## La23Mg4Rh7 [P63mc]
r2SCAN meta-GGA results
E_hull: 0.0 meV/atom
atomization energy per atom: 4.42 eV per atom
Fermi-level density of states: 1.02 per eV per atom
Sommerfeld parameter γ from the bare DOS at E_F: 81.9 mJ/(mol K²)
density ρ: 6.38 g/cm^3

## Hf3NbC2Si2 [P3m1], +1.5% uniaxial strain along [1-100]
PBEsol+DMFT results
electronic specific heat coefficient C_el/T: 10.440 mJ/(mol K²)

## Ti2V10Ga3Sb [Pmmm], double counting: fixed, bands: pbesol, kelvin: 600
PBEsol+DMFT at 600 K with a fixed double counting results
magnetic-ion contribution to the states at the poorer edge of the DMFT gap (0 if there is no gap or a wide band sets it): 0.00 %
electronic heat capacity coefficient by DMFT: 109 mJ/(mol K²)

## BaCuSi2P3 [P21/m]
r2SCAN meta-GGA results
Cv (T = 50 K): 44.8 J/(mol K)
Cv (T = 100 K): 85.4 J/(mol K)
Cv (T = 200 K): 132.3 J/(mol K)
Cv (T = 298 K): 151.9 J/(mol K)
Cv (T = 600 K): 168.0 J/(mol K)
Cv (T = 1000 K): 172.2 J/(mol K)

## CaRh2Al2 [P4/nmm]
r2SCAN meta-GGA results
E_hull: 89 meV/atom
atomization energy per atom: 4.87 eV per atom
Fermi-level density of states: 0.36 per eV per atom
Sommerfeld parameter γ from the bare DOS at E_F: 4.20 mJ/(mol K²)
density ρ: 5.53 g/cm^3

## Pt5Ni4Cu [P4/mmm]
PBEsol+DMFT results
electronic specific heat coefficient C_el/T: 64.64 mJ/(mol K²)

## Pd4AgAu2 [P1]
r2SCAN meta-GGA results
E_hull: 12 meV/atom
atomization energy per atom: 3.81 eV per atom
Fermi-level density of states: 0.76 per eV per atom
Sommerfeld parameter γ from the bare DOS at E_F: 12.53 mJ/(mol K²)
density ρ: 13.8 g/cm^3
energy of formation including the spin-orbit interaction: -0.086 eV per atom

## SrNiPuS3 [Cmcm]
r2SCAN meta-GGA results
E_hull: 20 meV/atom
atomization energy per atom: 4.89 eV per atom
Fermi-level density of states: 0.51 per eV per atom
Sommerfeld parameter γ from the bare DOS at E_F: 7.20 mJ/(mol K²)
density ρ: 6.25 g/cm^3
energy of formation including the spin-orbit interaction: -1.787 eV per atom